We ran r²SCAN+rVV10 with independent particles and HSE06's gap, at long wavelengths on CdSc2S4 (Fd-3m, No. 227) and found that its long-wave birefringence by independent particles is 0.000 and its long-wave refractive index by independent particles is 2.50.
We ran r²SCAN+U with independent particles and r²SCAN+U's gap, at long wavelengths on orthorhombic CaMoO3 and found that its long-wave birefringence by independent particles is 0.115 and its long-wave refractive index by independent particles is 2.47.